First-principles data

Calculations on P6₃/mmc BN (0001) on a P2₁/c As₂Se₃ (010) substrate with r2SCAN+rVV10 with HSE06 band edges yield a barrier height for holes going from the film to the substrate of -0.98 eV and a barrier height for electrons going from the substrate to the film of 2.57 eV.

With r2SCAN meta-GGA, we obtain for UPd2Ge2 [I4/mmm] a Ge–Ge nearest-neighbor distance of 2.44 Å, a minimum Pd–Ge interatomic distance of 2.52 Å and a minimum U–Ge interatomic distance of 3.22 Å.